[r2SCAN] BaCuScS3 (space group Cmcm): energy separation ΔE to the next valence band = 0.10 eV
[r2SCAN] CuDy2LiO2Se2 (space group P-4m2): energy separation ΔE to the next valence band = 0.00 eV
[r²SCAN+rVV10] Tl3CsBr4 (space group Cmmm): energy separation ΔE to the next valence band = 0.33 eV
[r2SCAN] LiSr2TcH6 (space group P-3m1): energy separation ΔE to the next valence band = 0.00 eV
[r2SCAN] ordered CaSe0.5S0.5 (space group P4/mmm): energy separation ΔE to the next valence band = 0.00 eV
[r2SCAN] LiRhZrO4 (space group Imma): energy separation ΔE to the next valence band = 0.05 eV
[r²SCAN+rVV10] Sn2CdBeAs4 (space group I-4): energy separation ΔE to the next valence band = 0.00 eV
[r2SCAN] NaLi2LaAs2 (space group P-3m1): energy separation ΔE to the next valence band = 0.10 eV